Calculated properties

- trigonal ZnCdO2 (P3m1): DFT-PBE unit cell volume 57.86 Å³, number of formula units Z 1, volume per atom 14.46 Å³
- C9H10P2 (P21): HSE06+D3 unit cell volume 477.9 Å³, number of atoms in the cell 42
- C24H38N2O4 (P-1): r2SCAN+rVV10 unit cell volume 560.3 Å³, number of atoms in the cell 68, volume per atom 8.240 Å³
- tetragonal Bi4Mg2CaSrCs4 (I-42m): PET-MAD-S 1.6 (machine-learned potential) unit cell volume 1043 Å³, number of formula units Z 2
- marcasite chromium diantimonide: DFT-PBEsol unit cell volume (Z = 2) 128.4 Å³
- hexagonal Ga3Co2Ti3 (P-62m): DFT-r2SCAN unit cell volume (Z = 1) 113.7 Å³
- monoclinic VIrSe4 (Cm): r2SCAN+rVV10 unit cell volume (12 atoms) 247.2 Å³, volume per atom 20.60 Å³
- rhombohedral iron palladium (FePd) (R-3m): DFT-PBE unit cell volume (hexagonal axes) 84.18 Å³, number of formula units Z 3, volume per atom 14.03 Å³
- MnN (I4/mmm): DFT-HSE06 unit cell volume (4 atoms) 37.68 Å³
- tetragonal Sn2CuBeAs4 (I-42m): DFT-PBEsol unit cell volume (16 atoms) 363.1 Å³
- rhombohedral GaIn4P4Sb (R3m): DFT-PBEsol unit cell volume (hexagonal axes) 780.2 Å³, number of atoms in the cell 30
- orthorhombic Ni5Fe2Mn (Cmmm): MACE-MPA-0 (machine-learned potential) unit cell volume 181.3 Å³, number of formula units Z 2
- Li2TeI3Br3 (Cm): rVV10 unit cell volume 570.8 Å³, number of atoms in the cell 18
- monoclinic PtHf2Se4Te2 (Cm): PET-MAD-S 1.6+D3(BJ) (machine-learned potential) unit cell volume (18 atoms) 458.7 Å³
- monoclinic FeNiLu2O6 (P2_1/c): r2SCAN+U unit cell volume 213.2 Å³, number of atoms in the cell 20
- Sr2BiSbO4BrCl (Pm): MACE-MPA-0 (machine-learned potential) unit cell volume (Z = 1) 227.3 Å³, volume per atom 22.73 Å³